DFT results

[r²SCAN] tetragonal Mn2TiN3 (#123): net magnetic moment = 0.00 μB/formula unit
[GGA-PBEsol] RhCo (Cmmm) (remark: another spin order may be lower): net magnetic moment = 2.35 μB/formula unit
[r²SCAN] La3O4 (P-3m1) (remark: the magnetic order is undecided): net magnetic moment = 0.99 μB/formula unit
[DFT-LDA] NiWO4 (P2/c) (remark: in its own antiferromagnetic order): net magnetic moment = 0.00 μB/formula unit
[r²SCAN+rVV10] tetragonal AgGaGeSe4 (#82): net magnetic moment = 0.00 μB/formula unit
[r²SCAN] tetragonal MnCo4Al5 (#123) (remark: doubtful; other calculations of this phase find no net moment): net magnetic moment = 1.94 μB/formula unit
[HSE] tetragonal NaLu2HF6 (#82): net magnetic moment = 0.00 μB/formula unit
[MS-B86bl] orthorhombic SrMnPtAs2 (#22): net magnetic moment = 0.00 μB/formula unit
[r²SCAN] wurtzite gallium phosphide: net magnetic moment = 0.00 μB/formula unit
[GGA-PBE] MgCoAu (Amm2) (remark: another spin order may be lower): net magnetic moment = 1.48 μB/formula unit
[r²SCAN+rVV10] monoclinic Li12(PO2S2)(PO4)3 (#8): net magnetic moment = 0.00 μB/formula unit
[r²SCAN] MnCoPt3Ni3 (P-4m2) (remark: another spin order may be lower): net magnetic moment = 9.36 μB/formula unit
[r²SCAN] NiRhSn4 (I422): net magnetic moment = 0.00 μB/formula unit
[r²SCAN] tetragonal Li2SrIr2O7 (#139) (remark: the magnetic order is undecided): net magnetic moment = 3.98 μB/formula unit
[r²SCAN] tetragonal AgZrF6 (#139): net magnetic moment = 0.00 μB/formula unit
[r²SCAN] orthorhombic GeN (#61): net magnetic moment = 0.00 μB/formula unit
[r²SCAN] tetragonal Ag2CdO2 (#92): net magnetic moment = 0.00 μB/formula unit
[r²SCAN] triclinic CuAs2O6 (#2) (remark: another spin order may be lower): net magnetic moment = 1.00 μB/formula unit
[BLYP] monoclinic HfW2TiO8 (#10) (remark: another spin order may be lower): net magnetic moment = 0.54 μB/formula unit
[r²SCAN] cubic La21Mn8C12Sb7 (#225): net magnetic moment = 0.00 μB/formula unit
[r²SCAN] tetragonal Co8Pt (#139): net magnetic moment = 15.45 μB/formula unit
[r²SCAN] rhombohedral ScZr4Se8 (#166): net magnetic moment = 0.00 μB/formula unit
[r²SCAN] Al3NbO6 (R-3) (remark: the magnetic order is undecided): net magnetic moment = 0.00 μB/formula unit
[r²SCAN] tetragonal NaTiH4 (#125): net magnetic moment = 0.00 μB/formula unit